DFT results

When EuOsGeSi (P2$_{1}$/m) is calculated with DFT (r2SCAN), the magnitude of m$_{s}$(Eu) with SOC is 6.63 μB.
We ran HSE06 + spin-orbit coupling on electron carriers in sodium peroxide (P$\bar{6}$2m) and found that its S (300 K, doping 1e+18 cm⁻³) is -461 μV K⁻¹, its S (300 K, doping 1e+19 cm⁻³) is -267 μV K⁻¹, its S (300 K, doping 1e+20 cm⁻³) is -102 μV K⁻¹ and its S (300 K, doping 1e+21 cm⁻³) is -27 μV K⁻¹.
We ran DFT-PBEsol on Si$_{3}$GeSn$_{2}$ (I$\bar{4}$m2) and found that its volume is 25.0 Å3/atom.
We ran r2SCAN shifted to the HSE06 gap on SrHf$_{2}$F$_{10}$ (C2/c) and found that its optical absorption edge at 1 μm⁻¹ (direct transitions only) is 9.26 eV, its computed onset–gap separation (E$_{onset}$ − E$_{gap}$) is 0.22 eV, its optical absorption edge at 10 μm⁻¹ (direct transitions only) is 9.94 eV, its optical absorption coefficient for vertical transitions at a wavelength of 589 nm is 0.00 per μm and its η$_{max}$ of an ideal 0.5 μm thick solar cell (direct transitions only) is 0.0 %.